Y2AuSe (Cmcm) / Boltzmann equation in r²SCAN (remark: without scattering by electrons; metallic, and in good metals electrons carry most of the heat; the lattice part leaves out scattering by electrons, so may be too high) / ratio of maximum to minimum directional lattice thermal conductivity at room temperature from the Boltzmann transport equation with the r2SCAN functional 2.68 / lowest directional κL at room temperature (r2SCAN, phonon BTE) 2.48 W m⁻¹ K⁻¹ / mean phonon thermal conductivity at room temperature calculated with the r2SCAN functional 4.9 W m⁻¹ K⁻¹
LiLuTe2 (P3m1, No. 156) / Boltzmann equation in r²SCAN / ratio of maximum to minimum directional lattice thermal conductivity at room temperature from the Boltzmann transport equation with the r2SCAN functional 1.69 / lowest directional κL at room temperature (r2SCAN, phonon BTE) 3.07 W m⁻¹ K⁻¹ / mean phonon Γ/ω (r2SCAN, 300 K) 1.7 % / average κL at room temperature (BTE, r2SCAN) 4.48 W m⁻¹ K⁻¹
Cu3In2GaSe6 (C2, No. 5) / Boltzmann equation in r²SCAN / ratio of maximum to minimum directional lattice thermal conductivity at room temperature from the Boltzmann transport equation with the r2SCAN functional 1.07 / lowest directional κL at room temperature (r2SCAN, phonon BTE) 5.38 W m⁻¹ K⁻¹ / mean phonon Γ/ω (r2SCAN, 300 K) 2.8 % / average κL at room temperature (BTE, r2SCAN) 5.59 W m⁻¹ K⁻¹
MnPdO4 (P21/c, No. 14) / Boltzmann equation in r²SCAN (remark: without scattering by spins) / ratio of maximum to minimum directional lattice thermal conductivity at room temperature from the Boltzmann transport equation with the r2SCAN functional 1.60 / lowest directional κL at room temperature (r2SCAN, phonon BTE) 25.32 W m⁻¹ K⁻¹ / mean phonon thermal conductivity at room temperature calculated with the r2SCAN functional 32.2 W m⁻¹ K⁻¹